DFT results

C6HF3N4 (P2_12_12_1) / r2SCAN+rVV10 shifted to the HSE06 gap / onset of direct absorption at 1 per μm: 4.45 eV / computed onset above band gap: 0.03 eV / onset of direct absorption at 10 per μm: 4.49 eV / direct absorption at 589 nm: 0.00 per μm / efficiency of an ideal solar cell 0.5 μm thick by direct absorption: 0.0 %
CrO4Ta (P2_1/c) / r2SCAN+U shifted to the HSE06 gap / onset of direct absorption at 1 per μm: 4.06 eV / computed onset above band gap: 0.58 eV / onset of direct absorption at 10 per μm: 4.59 eV / direct absorption at 589 nm: 0.00 per μm / efficiency of an ideal solar cell 0.5 μm thick by direct absorption: 0.1 %
MgInNpCl6 (P-31c) / r2SCAN+rVV10 shifted to the HSE06 gap / onset of direct absorption at 1 per μm: 4.86 eV / computed onset above band gap: 1.03 eV / onset of direct absorption at 10 per μm: 4.99 eV / direct absorption at 589 nm: 0.00 per μm / efficiency of an ideal solar cell 0.5 μm thick by direct absorption: 0.0 %
C7H7N3O3 (Pmn21) / r2SCAN+rVV10 shifted to the HSE06 gap / onset of direct absorption at 1 per μm: 3.43 eV / computed onset above band gap: 0.01 eV / onset of direct absorption at 10 per μm: 4.77 eV / direct absorption at 589 nm: 0.00 per μm / efficiency of an ideal solar cell 0.5 μm thick by direct absorption: 0.9 %
C12H14N2 (P2_1) / r2SCAN+rVV10 shifted to the HSE06 gap / onset of direct absorption at 1 per μm: 5.04 eV / computed onset above band gap: 0.38 eV / onset of direct absorption at 10 per μm: 5.33 eV / direct absorption at 589 nm: 0.00 per μm / efficiency of an ideal solar cell 0.5 μm thick by direct absorption: 0.0 %
C14H10Cl2Fe2O4Si (C2/c) / r2SCAN+rVV10 shifted to the HSE06 gap / onset of direct absorption at 1 per μm: 4.43 eV / computed onset above band gap: 0.04 eV / onset of direct absorption at 10 per μm: 4.45 eV / direct absorption at 589 nm: 0.00 per μm / efficiency of an ideal solar cell 0.5 μm thick by direct absorption: 0.0 %
CrH6Li3 (R-3c) / r2SCAN shifted to the HSE06 gap / onset of direct absorption at 1 per μm: 4.44 eV / computed onset above band gap: 0.48 eV / onset of direct absorption at 10 per μm: 5.09 eV / direct absorption at 589 nm: 0.00 per μm / efficiency of an ideal solar cell 0.5 μm thick by direct absorption: 0.0 %
Cs3I5Mn (I4/mcm) / r2SCAN+U+rVV10 shifted to the HSE06 gap / onset of direct absorption at 1 per μm: 4.40 eV / computed onset above band gap: 0.23 eV / onset of direct absorption at 10 per μm: 5.07 eV / direct absorption at 589 nm: 0.00 per μm / efficiency of an ideal solar cell 0.5 μm thick by direct absorption: 0.0 %
Li4Dy3TmS8 (R-3m) / r2SCAN shifted to the HSE06 gap (remark: 4f levels left out) / onset of direct absorption at 1 per μm: 3.86 eV / computed onset above band gap: 1.01 eV / onset of direct absorption at 10 per μm: 3.93 eV / direct absorption at 589 nm: 0.00 per μm / efficiency of an ideal solar cell 0.5 μm thick by direct absorption: 0.2 %
RaSbO2At (Cmcm) / r2SCAN+rVV10 shifted to the HSE06 gap / onset of direct absorption at 1 per μm: 3.73 eV / computed onset above band gap: 0.43 eV / onset of direct absorption at 10 per μm: 4.70 eV / direct absorption at 589 nm: 0.00 per μm / efficiency of an ideal solar cell 0.5 μm thick by direct absorption: 0.7 %
AsBa2F7 (C2/c) / r2SCAN shifted to the HSE06 gap / onset of direct absorption at 1 per μm: 7.04 eV / computed onset above band gap: 0.06 eV / onset of direct absorption at 10 per μm: 7.18 eV / direct absorption at 589 nm: 0.00 per μm / efficiency of an ideal solar cell 0.5 μm thick by direct absorption: 0.0 %
C22H20Mn2N4O12P2 (P-1) / r2SCAN+rVV10 shifted to the HSE06 gap / onset of direct absorption at 1 per μm: 3.14 eV / computed onset above band gap: 0.11 eV / onset of direct absorption at 10 per μm: 5.02 eV / direct absorption at 589 nm: 0.00 per μm / efficiency of an ideal solar cell 0.5 μm thick by direct absorption: 1.6 %